Calculated properties

C₅H₅N₆NaO (space group P2₁/c) | r²SCAN+rVV10 | ΔE_hull 229 meV per atom | E_coh 4.80 eV per atom | crystallographic density Dx 1.74 g/cc
Sr3Ga2Ge3 (space group Cmcm) | DFT (r2SCAN) | minimum gallium–germanium bond distance d_min 2.61 angstrom | minimum strontium–germanium bond distance d_min 3.06 angstrom | minimum strontium–gallium bond distance d_min 3.23 angstrom